First-principles data

Ag$_3$As$_{11}$ in #8; HSE; computed band gap 0.9 eV
Ti3GaN in P4/mbm; r²SCAN; nearest neighbours (Ti–N) 2.03 Å; nearest neighbours (Ti–Ga) 2.69 Å
Au$_2$CoF$_8$ in #12; r²SCAN+U+rVV10 (remark: metallic, and in good metals electrons carry most of the heat); bulk over shear modulus 3.09; longitudinal sound speed 3.85 km/s; transverse sound speed 1.83 km/s; mean sound speed 2.06 km/s; Debye temperature 262 K; minimum lattice thermal conductivity 0.76 W/(m K)
Mo2NiB2 in Immm; r²SCAN; density 8.85 g/cm³; energy above competing phases -24 meV/atom; cohesive energy 6.16 eV/atom; states at Fermi level 0.35 per eV per atom [lab value: density = 8.4 g/cm³]
PtSe2 on WSi2N4; r²SCAN+rVV10; binding energy 16.88 meV/Å²; spacing 3.416 Å; interface dipole 0.171 eV
Pb2UCoO6 in Fm-3m; r²SCAN; magnetic moment 0.3 μB/atom
Ca2Pd2Ge in Fdd2; HSE06+SOC; undoped Seebeck coefficient (a, 300 K) -8 μV/K; undoped Seebeck coefficient (a, 600 K) 11 μV/K; undoped Seebeck coefficient (a, 900 K) 19 μV/K; undoped Seebeck coefficient (b, 300 K) -12 μV/K; undoped Seebeck coefficient (b, 600 K) -6 μV/K; undoped Seebeck coefficient (b, 900 K) 2 μV/K
cubic BiNa$_3$, p-type conduction; r²SCAN+SOC (remark: The undoped crystal's own electrons and holes change the coefficient by 10 μV/K or more up to 10¹⁹ per cm³ at 300 K, up to 10²⁰ at 600 K and up to 10²⁰ at 900 K, and the second set's often at heavier doping and lower temperature too. Those values, of which some even have their sign reversed, hang on the gap, and on giving electrons and holes the same relaxation time. r2SCAN can close a real gap. HSE06 gives these bands no gap); Seebeck coefficient at 300 K (doping 1e+18 per cm³) -49 μV/K; Seebeck coefficient at 300 K (doping 1e+19 per cm³) 142 μV/K; Seebeck coefficient at 300 K (doping 1e+20 per cm³) 140 μV/K; Seebeck coefficient at 300 K (doping 1e+21 per cm³) 49 μV/K